Computed values

r²SCAN run on rhombohedral Bi2Se3 finished: cell volume (hexagonal axes, Z = 3) = 454.6 Å³
r²SCAN run on LaPd2GaSi (space group P4/nmm) finished: cell volume (Z = 2) = 189.2 Å³, volume per atom = 18.92 Å³
r2SCAN+D3(BJ) run on Ca2O6Os (space group P-3, no. 147) finished: cell volume = 103.5 Å³, number of formula units Z = 1
r²SCAN run on C2GeSi2 (space group R-3m) finished: cell volume (hexagonal axes) = 412.6 Å³, number of formula units Z = 6
GGA-PBEsol run on BeSe2TeZn2 (space group P3m1, no. 156) finished: cell volume = 133.3 Å³, number of formula units Z = 1
OFR2 run on AlC3Ta4 (space group P6_3/mmc, no. 194) finished: cell volume = 203.2 Å³, number of atoms in the cell = 16, volume per atom = 12.70 Å³
r²SCAN run on Nb2Ru3Sn2 (space group R3m, no. 160) finished: cell volume (hexagonal axes) = 368.4 Å³, number of atoms in the cell = 21, volume per atom = 17.54 Å³
r²SCAN run on Al6C5 (space group C2/m) finished: cell volume (22 atoms) = 244.0 Å³
PET-OMAD-S (machine-learned potential) run on Hf3O8Ti (space group P-43m, no. 215) finished: cell volume = 126.4 Å³, number of formula units Z = 1
r2SCAN+rVV10 run on AuHgTe2Tl (space group Pnma, no. 62) finished: cell volume = 588.4 Å³, number of atoms in the cell = 20
GGA-PBEsol run on InKTe2 (space group I4/mcm, no. 140) finished: cell volume (16 atoms) = 533.1 Å³
HSE06+D3 run on F3Pb (space group P4_2/mcm, no. 132) finished: cell volume (16 atoms) = 253.6 Å³